Simulation summary

Ba3Lu4O9 (space group R3), interstitial H
functional: DD-RSH-CAM
(-1/+1) defect level above the top of the valence band: 4.13 eV
(-1/+1) defect level below the bottom of the conduction band: 2.29 eV

Y₂BaS₄ (space group Pnma)
functional: r2SCAN+rVV10
second-order elastic constant C11: 99.0 GPa
second-order elastic constant C12: 37.6 GPa
second-order elastic constant C13: 40.4 GPa
second-order elastic constant C22: 125 GPa
second-order elastic constant C23: 50.2 GPa
second-order elastic constant C33: 116 GPa

Ni₄Co₄N (space group I4/mmm), uniaxial strain ∥ [001]: +3.6%, transverse dimensions constant
functional: DFT-PBEsol
magnetization M: 0.87 μ_B/atom

Zn₂SrNaF₈ (space group I4̄)
functional: DFT-r2SCAN
Sr 4d projected DOS at the Fermi level (states/eV per Sr atom): 0.034
Zn 3d projected DOS at the Fermi level (states/eV per Zn atom): 1.10
F 2p projected DOS at the Fermi level (states/eV per F atom): 0.72